Within r2SCAN, the Sc 2p core level of Sc2TeSe2 (space group Immm) (reference: scandium, in space group 194) is found to have a binding energy with respect to the top of the valence band of 399.80 eV, a core-electron binding energy shift (ΔCEBE) of 1.50 eV, an initial-state BE shift of 0.64 eV and a core-hole screening contribution to the binding energy shift of 0.86 eV.
The P 2p core level of NASICON-type BaZr4P6O24 (reference: CoP, in space group 62) was studied in r2SCAN, where its binding energy with respect to the top of the valence band equals 130.88 eV, its core-electron binding energy shift (ΔCEBE) equals 1.38 eV, its initial-state BE shift equals -1.35 eV and its core-hole screening contribution to the binding energy shift equals 2.73 eV.
Within HSE06, the Ba 3d5/2 core level of cubic barium metatitanate is found to have a binding energy with respect to the top of the valence band of 772.23 eV.
The Pb 4f core level of α-plumbous oxide (space group P4/nmm) (reference: lead, in space group 225) was studied in r2SCAN, where its binding energy with respect to the top of the valence band equals 136.82 eV, its core-electron binding energy shift (ΔCEBE) equals -0.08 eV, its initial-state BE shift equals -1.40 eV and its core-hole screening contribution to the binding energy shift equals 1.32 eV.
The Ti 2p3/2 core level of GdTiO3 (space group Pnma) was studied in HSE06, where its binding energy with respect to the top of the valence band equals 453.75 eV.
The Al 2p3/2 core level of CaAl2O4 (calcium monoaluminate) (space group P2_1/m) was studied in HSE06, where its binding energy with respect to the top of the valence band equals 70.92 eV.
Within HSE06, the As 3d5/2 core level of ZrCuSiAs-type ZnLaAsO is found to have a binding energy with respect to the top of the valence band of 39.73 eV.
Within HSE06, the Cu 2p3/2 core level of MgCu2O4 (space group I4_1/a) is found to have a binding energy with respect to the top of the valence band of 930.59 eV.
The O 1s core level of BiInO3 (space group Pnma) (reference: IrO2, in space group 136) was studied in r2SCAN, where its binding energy with respect to the top of the valence band equals 528.23 eV, its core-electron binding energy shift (ΔCEBE) equals -1.77 eV, its initial-state BE shift equals -2.64 eV and its core-hole screening contribution to the binding energy shift equals 0.87 eV.
Within r2SCAN, the Ge 3d core level of CdCu2GeTe4 (space group I-42m) (reference: germanium, in space group 227) is found to have a binding energy with respect to the top of the valence band of 30.12 eV, a core-electron binding energy shift (ΔCEBE) of 0.76 eV, an initial-state BE shift of 0.94 eV and a core-hole screening contribution to the binding energy shift of -0.18 eV.
The Ni 2p3/2 core level of rock-salt nickelous oxide was studied in HSE06, where its binding energy with respect to the top of the valence band equals 851.10 eV.
Within HSE06, the Ga 2p3/2 core level of ordered Ga0.25Al0.75As (space group P-43m) is found to have a binding energy with respect to the top of the valence band of 1113.48 eV.